Calculated properties

With DFT (PBEsol), we obtain for B20 iron monosilicide a unit cell volume of 85.57 Å³ and a number of atoms in the cell of 8.
With DFT (r2SCAN), we obtain for Zn5Li (Cmmm) a unit-cell volume (Z = 2) of 169.2 Å³.
Calculations on AuAsTeO6 (P-31c) with DFT (r2SCAN) yield a volume of the unit cell (Z = 2) of 235.6 Å³.
Calculations on ordered Ta0.5Nb0.5P (Imm2) with DFT (PBEsol) yield a volume of the conventional unit cell (8 atoms) of 124.1 Å³.
With DFT (r2SCAN), we obtain for IrNi3Zr4 (Pmm2) a volume of the unit cell (8 atoms) of 136.7 Å³.
With DFT (PBE), we obtain for Mg2SrSb2 (P-3m1) a cell volume (5 atoms) of 153.2 Å³ and a volume per atom of 30.65 Å³.
Calculations on cubic SrTiO3 (Pm-3m) with MACE-MPA-0+D3(BJ) (machine-learned potential) yield a conventional cell volume of 60.12 Å³ and a number of formula units Z of 1.
With DFT (PBEsol), we obtain for Al2ZnNi2 (P-3m1) a cell volume (5 atoms) of 67.22 Å³.
With DFT-LDA, we obtain for Sc3HfIr8 (R3m) a unit cell volume (hexagonal axes) of 577.3 Å³ and a number of atoms in the cell of 36.
With DFT (PBE), we obtain for Zn5Ni4Pt (C2/m) a cell volume (Z = 2) of 254.3 Å³.
With RPBE, we obtain for cubic perovskite BZO a volume of the conventional unit cell of 77.74 Å³ and a number of atoms in the cell of 5.
Calculations on K2Nb5O9 (P4/mmm) with DFT (r2SCAN) yield a unit cell volume (Z = 1) of 206.7 Å³ and a volume per atom of 12.92 Å³.
Calculations on CuUGe (P-6m2) with DFT (r2SCAN) yield a cell volume V of 59.61 Å³, a number of formula units Z of 1 and a volume per atom of 19.87 Å³.
Calculations on OsSbS (P21/c) with PET-OMat-S (machine-learned potential) yield a volume of the conventional unit cell of 227.7 Å³ and a number of atoms in the cell of 12.
Calculations on wurtzite gallium(III) arsenide (P63mc) with DFT-LDA yield a cell volume (4 atoms) of 88.76 Å³.
Calculations on AcBaTeF3 (P4/nmm) with r²SCAN+rVV10 yield a cell volume V of 270.6 Å³ and a number of atoms in the cell of 12.